Ta4Nb7Mo in #139; SevenNet-l3i5 (machine-learned potential); lowest optical phonon at the zone centre (negative if imaginary) 53.93 cm⁻¹
RuPd3 in #221; DFT (PBEsol); lowest optical phonon at the zone centre (negative if imaginary) 163.3 cm⁻¹; electron-phonon coupling constant λ 0.352; electrons' mean free path at 300 K 6.325 nm
gamma-TiAl in #123, applied [001]–[110] shear of +2.4%; EAM (force field); lowest optical phonon at the zone centre (negative if imaginary) 268.6 cm⁻¹
CuAg in Pmma; MACE-MPA-0 (machine-learned potential); lowest optical phonon at the zone centre (negative if imaginary) 72.31 cm⁻¹
HgZnCdSe3 in #9, uniaxial ε_[010] = +2%, ε⊥ = 0; PET-OMat-S (machine-learned potential); lowest optical phonon at the zone centre (negative if imaginary) 28.66 cm⁻¹
A15 Ti3Pt, (111) biaxial strain, ε = +1%; r2SCAN meta-GGA; lowest optical phonon at the zone centre (negative if imaginary) 113.8 cm⁻¹
L12 AuNi3; MACE-MPA-0 (machine-learned potential); lowest optical phonon at the zone centre (negative if imaginary) 121.8 cm⁻¹
LaZr3 in #123; r2SCAN meta-GGA; lowest optical phonon at the zone centre (negative if imaginary) 54.48 cm⁻¹
Ir2PtAl3 in #123; rev-vdW-DF2; lowest optical phonon at the zone centre (negative if imaginary) 50.66 cm⁻¹
GaPSSe3 in #1, (001) biaxial strain, ε = +0.5%; DFT (PBEsol); lowest optical phonon at the zone centre (negative if imaginary) 52.94 cm⁻¹; mean electronic relative permittivity 7.375; long-wavelength refractive index (mean over directions) 2.716
Ca2Cu4SeO3 in #8; DFT (PBEsol); lowest optical phonon at the zone centre (negative if imaginary) 61.16 cm⁻¹
Ga2Al3P2Sb3 in #160, at 3 GPa; HSE06 hybrid DFT; lowest optical phonon at the zone centre (negative if imaginary) 37.81 cm⁻¹
La2CdS4 in #227; DFT (PBEsol); lowest optical phonon at the zone centre (negative if imaginary) 19.54 cm⁻¹
InBiO3 in #148; DFT (PBEsol); lowest optical phonon at the zone centre (negative if imaginary) 93.43 cm⁻¹; mean lattice thermal conductivity at 300 K 3.311 W/(m K); lattice thermal conductivity across the c axis at 300 K 3.709 W/(m K); lattice thermal conductivity along the c axis at 300 K 2.517 W/(m K); mean lattice thermal conductivity at 300 K with a single isotope of each element 3.312 W/(m K)
SrTa2O6 in P-31m; r2SCAN meta-GGA; lowest optical phonon at the zone centre (negative if imaginary) 10.14 cm⁻¹; mean lattice thermal conductivity at 300 K 4.900 W/(m K); lattice thermal conductivity across the c axis at 300 K 5.782 W/(m K); lattice thermal conductivity along the c axis at 300 K 3.136 W/(m K); mean lattice thermal conductivity at 300 K with a single isotope of each element 4.904 W/(m K)
K2CdPbO4 in I-42m; SevenNet-0 (machine-learned potential); lowest optical phonon at the zone centre (negative if imaginary) 68.19 cm⁻¹
ZrAgIn2 in #123; DFT-LDA; lowest optical phonon at the zone centre (negative if imaginary) 90.87 cm⁻¹
V5Mo2 in #139, in the Ta5Mo2 lattice; DFT (PBEsol); lowest optical phonon at the zone centre (negative if imaginary) -34.45 cm⁻¹
WIrO4 in #65; CHGNet 0.3.0 (machine-learned potential) (remark: doubtful: it relaxed to a cell whose proportions differ from the given one's by over 8%); lowest optical phonon at the zone centre (negative if imaginary) -97.36 cm⁻¹
CdZn6S7 in #160, applied [11-20]–[0001] shear of +5.4%; PET-OMat-S (machine-learned potential); lowest optical phonon at the zone centre (negative if imaginary) 30.35 cm⁻¹
KRbTl2O2 in #8, (010) biaxial strain, ε = -0.8%; r2SCAN+D3(BJ); lowest optical phonon at the zone centre (negative if imaginary) 53.32 cm⁻¹; mean electronic relative permittivity 4.642; long-wavelength refractive index (mean over directions) 2.155
ScPdPtZn in F-43m; DFT-LDA; lowest optical phonon at the zone centre (negative if imaginary) 109.3 cm⁻¹
MgMo2O4 in #227, at 9 GPa; PET-OMAD-S (machine-learned potential); lowest optical phonon at the zone centre (negative if imaginary) -383.1 cm⁻¹
SrRuO3 in #140, (110) biaxial strain, ε = -1%; PET-OMat-S (machine-learned potential); lowest optical phonon at the zone centre (negative if imaginary) -89.25 cm⁻¹